Simulation summary

HSE predicts that N on O's site next to N on O's site in alpha-quartz GeO2 in P3121 has a metastable acceptor level (1-/0) above Ev of 4.51 eV, a metastable acceptor level (1-/0) below Ec of 0.96 eV, a metastable double acceptor level (2-/1-) above Ev of 4.22 eV and a metastable double acceptor level (2-/1-) below Ec of 1.25 eV.
r²SCAN+rVV10 predicts that the Rh(001)/LiF(110) interface has an interlayer distance at the interface of 2.36 Å.
GGA-PBEsol gives the (110) surface of Ag2BiSbSe4 in Imma (8.6 Å film) a conduction band minimum below the vacuum level of 4.36 eV.
r²SCAN+rVV10 predicts that cubic NpPdBi in F-43m has a cell volume per atom of 25.8 Å³/atom.